| Formula | Symmetry | Theory | Remark | Result |
|---|---|---|---|---|
| tetragonal thallium bismuth selenide | No. 123 | r²SCAN+rVV10 | - | cell volume (4 atoms) 111.0 Å³ |
| monoclinic CGe2Si4Sn | No. 8 | DFT-HSE06 | doubtful: the cell isn't fully relaxed | conventional cell volume 305.5 Å³; number of formula units Z 2; volume per atom 19.09 Å³ |
| hexagonal Ni2Th | No. 191 | DFT-r2SCAN | - | volume of the unit cell 54.36 Å³; number of formula units Z 1 |
| NaNiVF7 | Imma | r²SCAN+U | - | volume of the unit cell (Z = 4) 560.4 Å³; volume per atom 14.01 Å³ |
| tetragonal Al4Ir5Ta | No. 123 | PET-OMAD-S (machine-learned potential) | - | volume of the unit cell 138.1 Å³; number of atoms in the cell 10 |
| cubic Hf2Mn | No. 227 | DFT-r2SCAN | - | volume of the conventional unit cell 1838 Å³; number of atoms in the cell 96; volume per atom 19.15 Å³ |
| BaRuO4 | I-42m | DFT-r2SCAN | - | volume of the unit cell (Z = 2) 221.6 Å³ |
| tetragonal GeLaPt | No. 109 | DFT-r2SCAN | - | unit cell volume 276.7 Å³; number of formula units Z 4 |
| orthorhombic Co7Pt | No. 71 | DFT-r2SCAN | - | unit cell volume 185.3 Å³; number of atoms in the cell 16 |
| MnFePd3Ni3 | P-4m2 | PET-OMat-S (machine-learned potential) | - | unit-cell volume 104.8 Å³; number of atoms in the cell 8 |
| rhombohedral CoNi4Si10 | No. 166 | GFN1-xTB (tight binding) | - | cell volume (hexagonal axes, 45 atoms) 658.7 Å³; volume per atom 14.64 Å³ |
| TlMnFeS3 | Ama2 | DFT-r2SCAN | - | volume of the conventional unit cell (24 atoms) 572.2 Å³ |
| monoclinic BiGe2SbTe5 | No. 8 | DFT-r2SCAN | - | conventional cell volume (Z = 2) 592.8 Å³; volume per atom 32.93 Å³ |
| tetragonal AuCs2H5 | No. 107 | PET-OMAD-S (machine-learned potential) | - | unit-cell volume (16 atoms) 353.3 Å³ |
| Hf(CO3)2 | P21/c | r²SCAN+rVV10 | - | conventional cell volume 215.3 Å³; number of formula units Z 2 |
| 2H-tungsten ditelluride | - | rev-vdW-DF2 | - | unit cell volume (Z = 2) 154.0 Å³ |